With r2SCAN, we obtain for GaAl3 (space group Pmmm) a reflectance (450 nm) of 92 %, a reflectance (550 nm) of 91 %, a reflectance (633 nm) of 91 % and a reflectance (650 nm) of 90 %.
Calculations on HfTiRuIr intermetallic (space group F-43m) with r2SCAN yield a reflectance (450 nm) of 50 %, a reflectance (550 nm) of 49 %, a reflectance (633 nm) of 48 % and a reflectance (650 nm) of 47 %.
With r2SCAN, we obtain for Hf2V3Ni (space group R-3m) a reflectance (450 nm) of 51 %, a reflectance (550 nm) of 62 %, a reflectance (633 nm) of 65 % and a reflectance (650 nm) of 65 %.
With r2SCAN, we obtain for Rh2Pt6Sn (space group P42/mnm) a reflectance (450 nm) of 63 %, a reflectance (550 nm) of 67 %, a reflectance (633 nm) of 69 % and a reflectance (650 nm) of 70 %.
With r2SCAN, we obtain for GeTe2Ti6 (space group P-62m) a reflectance (450 nm) of 48 %, a reflectance (550 nm) of 56 %, a reflectance (633 nm) of 58 % and a reflectance (650 nm) of 58 %.
With r2SCAN, we obtain for ytterbium palladium antimonide (YbPdSb) (space group Pnma) a reflectance (450 nm) of 41 %, a reflectance (550 nm) of 37 %, a reflectance (633 nm) of 35 % and a reflectance (650 nm) of 36 %.
Calculations on Cu2Au3Zn4 intermetallic (space group C2/m) with r2SCAN yield a reflectance (450 nm) of 62 %, a reflectance (550 nm) of 67 %, a reflectance (633 nm) of 72 % and a reflectance (650 nm) of 74 %.
With r2SCAN, we obtain for Y3Ni3Ga8 (space group C2/m) a reflectance (450 nm) of 51 %, a reflectance (550 nm) of 54 %, a reflectance (633 nm) of 58 % and a reflectance (650 nm) of 58 %.
Calculations on Cu4Zn2Ga3 intermetallic (space group C2/m) with r2SCAN yield a reflectance (450 nm) of 62 %, a reflectance (550 nm) of 66 %, a reflectance (633 nm) of 68 % and a reflectance (650 nm) of 69 %.
Calculations on barium scandium osmium oxide (BaScOsO6) (space group P312) with r2SCAN yield a reflectance (450 nm) of 29 %, a reflectance (550 nm) of 25 %, a reflectance (633 nm) of 21 % and a reflectance (650 nm) of 20 %.
Calculations on quadruple perovskite calcium copper ruthenate with r2SCAN yield a reflectance (dip in reflectance) of 23 %.
With r²SCAN+rVV10, we obtain for cesium thallium zirconium bromide (CsTl2ZrBr8) (space group P2/m) a reflectance (450 nm) of 16 %, a reflectance (550 nm) of 12 %, a reflectance (633 nm) of 10 % and a reflectance (650 nm) of 10 %.
With r2SCAN, we obtain for Ti2Co3Zn (space group P4/mmm) a reflectance (450 nm) of 54 %, a reflectance (550 nm) of 55 %, a reflectance (633 nm) of 51 % and a reflectance (650 nm) of 51 %.
Calculations on Sc2Pd6B (space group P4/mmm) with r2SCAN yield a reflectance (450 nm) of 57 %, a reflectance (550 nm) of 61 %, a reflectance (633 nm) of 58 % and a reflectance (650 nm) of 57 %.
Calculations on Mg5Zn4Ga intermetallic (space group P4/mmm) with r2SCAN yield a reflectance (450 nm) of 76 %, a reflectance (550 nm) of 74 %, a reflectance (633 nm) of 90 % and a reflectance (650 nm) of 91 %.
Calculations on silver(II,III) oxide (Ag3O4) (space group P2_1/c) with r2SCAN yield a reflectance (450 nm) of 48 %, a reflectance (550 nm) of 39 %, a reflectance (633 nm) of 39 % and a reflectance (650 nm) of 39 %.
With r2SCAN, we obtain for Sc3ZrRu2 intermetallic (space group P4/mmm) a reflectance (450 nm) of 45 %, a reflectance (550 nm) of 49 %, a reflectance (633 nm) of 54 % and a reflectance (650 nm) of 53 %.
With r2SCAN, we obtain for Pt3Cu2 intermetallic (space group R-3m) a reflectance (450 nm) of 62 %, a reflectance (550 nm) of 66 %, a reflectance (633 nm) of 71 % and a reflectance (650 nm) of 72 %.
With r2SCAN, we obtain for Sc5AsSe5 (space group C2/m) a reflectance (450 nm) of 31 %, a reflectance (550 nm) of 24 %, a reflectance (633 nm) of 20 % and a reflectance (650 nm) of 19 %.
Calculations on Mg3Pd4Ga7 (space group C2/m) with r2SCAN yield a reflectance (450 nm) of 57 %, a reflectance (550 nm) of 60 %, a reflectance (633 nm) of 59 % and a reflectance (650 nm) of 59 %.
With r2SCAN, we obtain for SrPdSn intermetallic (space group P-62m) a reflectance (450 nm) of 43 %, a reflectance (550 nm) of 53 %, a reflectance (633 nm) of 53 % and a reflectance (650 nm) of 51 %.
Calculations on F6PdSb (space group Fm-3m) with r2SCAN yield a reflectance (450 nm) of 5 %, a reflectance (550 nm) of 2 %, a reflectance (633 nm) of 2 % and a reflectance (650 nm) of 3 %.
Calculations on calcium titanium iridium germanide (Ca2TiIr3Ge4) (space group P-4m2) with r2SCAN yield a reflectance (450 nm) of 51 %, a reflectance (550 nm) of 52 %, a reflectance (633 nm) of 61 % and a reflectance (650 nm) of 61 %.
Calculations on BaMg3Rh2 intermetallic (space group Cmcm) with r2SCAN yield a reflectance (450 nm) of 52 %, a reflectance (550 nm) of 60 %, a reflectance (633 nm) of 60 % and a reflectance (650 nm) of 59 %.
With r2SCAN, we obtain for Ti4NbNi intermetallic (space group P4/mmm) a reflectance (450 nm) of 49 %, a reflectance (550 nm) of 59 %, a reflectance (633 nm) of 62 % and a reflectance (650 nm) of 63 %.
Calculations on La4ScMg intermetallic (space group P4/mmm) with r2SCAN yield a reflectance (450 nm) of 66 %, a reflectance (550 nm) of 65 %, a reflectance (633 nm) of 65 % and a reflectance (650 nm) of 65 %.
Calculations on Sc4Pt3 (space group R-3) with r2SCAN yield a reflectance (450 nm) of 37 %, a reflectance (550 nm) of 45 %, a reflectance (633 nm) of 57 % and a reflectance (650 nm) of 58 %.
With r2SCAN, we obtain for scandium molybdenum rhodium boride (Sc2MoRh5B2) (space group P4/mbm) a reflectance (450 nm) of 53 %, a reflectance (550 nm) of 50 %, a reflectance (633 nm) of 48 % and a reflectance (650 nm) of 48 %.
Calculations on SmRh2Si2 (space group I4/mmm) with r2SCAN yield a reflectance (450 nm) of 37 %, a reflectance (550 nm) of 53 %, a reflectance (633 nm) of 55 % and a reflectance (650 nm) of 56 %.
With r2SCAN, we obtain for Ba4MgAu3 (space group Pmm2) a reflectance (450 nm) of 39 %, a reflectance (550 nm) of 51 %, a reflectance (633 nm) of 60 % and a reflectance (650 nm) of 62 %.
Calculations on NbCoGa5 (space group P4/mmm) with r2SCAN yield a reflectance (450 nm) of 47 %, a reflectance (550 nm) of 49 %, a reflectance (633 nm) of 49 % and a reflectance (650 nm) of 49 %.
Calculations on CuIrMg3Y3Zn (space group P-6) with r2SCAN yield a reflectance (450 nm) of 55 %, a reflectance (550 nm) of 59 %, a reflectance (633 nm) of 62 % and a reflectance (650 nm) of 62 %.